First-principles data

[r²SCAN+rVV10] TiCu2F8 (C2/m): layer electron affinity = 6.30 eV, layer thickness between outermost nuclei = 2.50 Å, layer spacing in the crystal = 3.54 Å, shortest contact between layers = 2.51 Å
[r²SCAN+rVV10] PdTlH2F8 (P-1): layer electron affinity = 6.59 eV, layer thickness between outermost nuclei = 2.61 Å, layer spacing in the crystal = 3.60 Å, shortest contact between layers = 2.55 Å